Sc3Fe4Ge4 [Immm] / DFT (r2SCAN) / volume of the unit cell (Z = 2): 349.6 Å³ / volume per atom: 15.89 Å³
Sc3AuIn2 intermetallic [P4/mmm] / DFT (PBEsol) / volume of the unit cell (6 atoms): 125.0 Å³
Li2YBiI6 [P21/m] / r2SCAN+D4 / volume of the unit cell: 757.8 Å³ / number of formula units Z: 2
IrGe [P63/mmc] / DFT (r2SCAN) / volume of the unit cell (4 atoms): 64.68 Å³
MgPtO3 [P6322] / r2SCAN+D3(BJ) / volume of the unit cell: 112.9 Å³ / number of atoms in the cell: 10
ScAuAg intermetallic [I4mm] / DFT (r2SCAN) / volume of the unit cell (6 atoms): 110.3 Å³
rubidium bismuth protactinium oxide Rb3BiPa2O9 [P-3m1] / DFT (r2SCAN) / volume of the unit cell: 242.6 Å³ / number of formula units Z: 1 / volume per atom: 16.17 Å³
LaMn2Sn2 intermetallic [I4/mmm] / DFT (PBEsol) / volume of the unit cell (10 atoms): 220.8 Å³
chalcopyrite-type CuPN2 / HSE06+D3 / volume of the unit cell (Z = 4): 149.3 Å³ / volume per atom: 9.330 Å³
Sc4Ir2Pt [R-3m] / DFT (PBEsol) / volume of the unit cell (hexagonal axes, 21 atoms): 385.5 Å³
V6TeSe [Pm-3] / r2SCAN-L / volume of the unit cell: 111.5 Å³ / number of formula units Z: 1
K2Mn3(HPO3)4 [R-3m] / r2SCAN+U / volume of the unit cell (hexagonal axes): 905.2 Å³ / number of formula units Z: 3
TaV3Mo2Os2 [Pn-3m] / DFT (r2SCAN) / volume of the unit cell (16 atoms): 232.8 Å³
rubidium indium zirconium fluoride RbInZrF6 [P-31c] / DFT (r2SCAN) / volume of the unit cell (Z = 2): 330.3 Å³ / volume per atom: 18.35 Å³
hexagonal CsVCl3 / DFT (r2SCAN) (remark: not the ground state) / volume of the unit cell: 283.1 Å³ / number of atoms in the cell: 10
Zr4Cu4In3Sn [P-43m] / DFT (r2SCAN) / volume of the unit cell: 238.2 Å³ / number of atoms in the cell: 12